Calculated properties

[AM05] rhombohedral LaGaO3 (space group R-3c): calculated minimum vertical band gap = 3.601 eV [experiment: LaGaO3 (orthorhombic perovskite, Pnma): band gap = 4.4 eV]
[M05] AsP2S6Tl (space group P21), on the lattice of TlSbP2S6: calculated minimum vertical band gap = 3.769 eV
[evGW0@r2SCAN] Al4PAs3 (space group R3m), at 6 GPa: calculated minimum vertical band gap = 2.935 eV
[DD-RSH-CAM] AuO5PZr (space group C2/c): calculated minimum vertical band gap = 5.238 eV
[DSH] sodium aluminum sulfide (NaAlS2) (space group I-4m2): calculated minimum vertical band gap = 4.754 eV
[vdW-DF2] magnesium copper phosphide (MgCuP) (space group P63mc): calculated minimum vertical band gap = 0.340 eV
[r2SCAN0] strontium tantalum bromide (SrTaBr7) (space group P21/m) (remark: doubtful: the cells may differ in a second way, such as a distortion that only some of them made, so their differences needn't come from the stated change): calculated minimum vertical band gap = 3.102 eV
[GW (G0W0 from r2SCAN)] Mg2Hg3Te5 (space group I-4m2): calculated minimum vertical band gap = 1.134 eV
[HSE06+D3] I4Sb4Se3Te (space group P3m1): calculated minimum vertical band gap = 1.632 eV, m_h* (harmonic average over directions) = 0.620 m₀
[HSE06] ZnCd4Se5 (space group R3m): calculated minimum vertical band gap = 1.563 eV
[PBEsol] AuCuI4RbTl (space group C2), +1% uniaxial strain along [100]: calculated minimum vertical band gap = 2.297 eV
[M06-HF] lithium tantalum bismuth oxide (Li6TaBiO8) (space group Fmm2), -3% uniaxial strain along [010], other dimensions held: calculated minimum vertical band gap = 10.39 eV
[GLLB-SC] O8S2Sn (space group C2/m), at 3 GPa: calculated minimum vertical band gap = 5.642 eV
[HSE06] magnesium titanium oxide (MgTiO3) (space group P-1), (100) slab, 15.1 Å film: calculated minimum vertical band gap = 5.252 eV [experiment: bulk MgTiO3 (R-3): band gap = 3.7 eV (298 K)]
[OFR2] lanthanum yttrium oxide (La5YO9) (space group P31m): calculated minimum vertical band gap = 3.998 eV
[CAM-B3LYP] AsSeI (space group P21/m): calculated minimum vertical band gap = 4.028 eV